According to r²SCAN, SmRhSn intermetallic (P-62m) has a phonon entropy S_ph(50 K) of 18.0 J/(mol K), a phonon entropy S_ph(100 K) of 51.6 J/(mol K), a phonon entropy S_ph(200 K) of 97.5 J/(mol K), a phonon entropy S_ph(298 K) of 126.3 J/(mol K), a phonon entropy S_ph(600 K) of 177.9 J/(mol K) and a phonon entropy S_ph(1000 K) of 215.7 J/(mol K). At the r²SCAN level, V3CrPt12 intermetallic (P4/mmm) shows a hull distance of 0.0 meV atom⁻¹, an atomization energy per atom of 5.84 eV per atom, a density of states at the Fermi energy of 0.96 per eV per atom, an unrenormalized Sommerfeld coefficient γ_0 of 36.3 mJ/(mol K²), a crystallographic density D_x of 17.86 g/cm3 and a formation energy per atom including spin-orbit coupling of -0.472 eV per atom. At the r2SCAN+rVV10 level, Cs3CaCe2S6 (cesium calcium cerium sulfide) (C2/m) shows a hull distance of 0.0 meV atom⁻¹, an atomization energy per atom of 4.69 eV per atom, a density of states at the Fermi energy of 0.90 per eV per atom, an unrenormalized Sommerfeld coefficient γ_0 of 25.4 mJ/(mol K²) and a crystallographic density D_x of 4.17 g/cm3. At the r²SCAN level, Pt2AgAu intermetallic (R3m) shows a hull distance of 37 meV atom⁻¹, an atomization energy per atom of 4.42 eV per atom, a density of states at the Fermi energy of 0.64 per eV per atom, an unrenormalized Sommerfeld coefficient γ_0 of 6.00 mJ/(mol K²), a crystallographic density D_x of 17.84 g/cm3 and a formation energy per atom including spin-orbit coupling of -0.012 eV per atom. According to r²SCAN, CsAlBP2O8(OH) (P21/c) has a phonon entropy S_ph(50 K) of 20 J/(mol K), a phonon entropy S_ph(100 K) of 58 J/(mol K), a phonon entropy S_ph(200 K) of 142 J/(mol K), a phonon entropy S_ph(298 K) of 219 J/(mol K), a phonon entropy S_ph(600 K) of 405 J/(mol K) and a phonon entropy S_ph(1000 K) of 572 J/(mol K). At the r²SCAN level, Sr3Ga4Al2 (C2/m) shows a hull distance of 39 meV atom⁻¹, an atomization energy per atom of 3.13 eV per atom, a density of states at the Fermi energy of 0.36 per eV per atom, an unrenormalized Sommerfeld coefficient γ_0 of 7.74 mJ/(mol K²) and a crystallographic density D_x of 4.41 g/cm3. According to r²SCAN, Ca8Mg2In (Imm2) has a hull distance of 49 meV atom⁻¹, an atomization energy per atom of 2.17 eV per atom, a density of states at the Fermi energy of 0.88 per eV per atom, an unrenormalized Sommerfeld coefficient γ_0 of 22.9 mJ/(mol K²) and a crystallographic density D_x of 2.03 g/cm3. According to PBEsol+DMFT, ScNb2Zn intermetallic (P4/mmm) has an electronic specific heat coefficient of 12.092 mJ/(mol K²). At the r²SCAN level, Hf6Zn5Al intermetallic (Immm) shows a hull distance of 49 meV atom⁻¹, an atomization energy per atom of 4.33 eV per atom, a density of states at the Fermi energy of 0.40 per eV per atom, an unrenormalized Sommerfeld coefficient γ_0 of 11.4 mJ/(mol K²), a crystallographic density D_x of 11.07 g/cm3 and a formation energy per atom including spin-orbit coupling of -0.241 eV per atom. According to r2SCAN, harmonic, CaCu2Ga intermetallic (P63/mmc) (element: Ga) has an upper edge divided by lower edge of the lowest-frequency gap in the r2SCAN phonon spectrum (set to 1 without a gap) of 1, a zero-point energy E_ZP from r2SCAN phonons of 27.6 meV atom⁻¹, a lattice vibrational entropy (r2SCAN, T = 298 K) of 144.4 J/(mol K), an average vibrational frequency of Ga (r2SCAN) of 151 cm^-1, an average force constant of the Ga atoms from the r2SCAN meta-GGA of 118 N/m and an RMS displacement of Ga along one axis at 0 K (r2SCAN) of 0.0467 Å. At the r2SCAN+rVV10 level, BiAlBr6 (bismuth aluminum bromide) (P-1) shows a heat capacity C_v at 50 K of 106.4 J/(mol K), a heat capacity C_v at 100 K of 151.2 J/(mol K), a heat capacity C_v at 200 K of 180.0 J/(mol K), a heat capacity C_v at 298 K of 189.6 J/(mol K), a heat capacity C_v at 600 K of 196.8 J/(mol K) and a heat capacity C_v at 1000 K of 198.4 J/(mol K). At the r2SCAN+rVV10 level, non-crystalline ITZO (Zn:Sn:In = 42:37:21) (remark: a learned potential made the glass) shows a S_vib(300 K) of 2.62 k_B per atom and a phonon zero-point energy of 62.6 meV atom⁻¹. According to r2SCAN, harmonic, at constant volume, MgZr3C2 (magnesium zirconium carbide) (P63/mmc) (element: Zr) has a constant-volume heat capacity at 298 K (r2SCAN, harmonic approximation) of 121.8 J/(mol K). At the r²SCAN level, Fe4CoB2P (I4/mcm) shows a hull distance of 59 meV atom⁻¹, an atomization energy per atom of 5.16 eV per atom, a density of states at the Fermi energy of 0.79 per eV per atom, an unrenormalized Sommerfeld coefficient γ_0 of 14.88 mJ/(mol K²) and a crystallographic density D_x of 7.35 g/cm3. At the r²SCAN level, LaCrOSe2 (C2/m) shows a hull distance of 8 meV atom⁻¹, an atomization energy per atom of 5.22 eV per atom, a density of states at the Fermi energy of 0.07 per eV per atom, an unrenormalized Sommerfeld coefficient γ_0 of 0.85 mJ/(mol K²) and a crystallographic density D_x of 6.32 g/cm3. At the PBEsol+DMFT level, LuScMn2Fe2C4 (C2) shows an electronic specific heat coefficient of 14.31 mJ/(mol K²).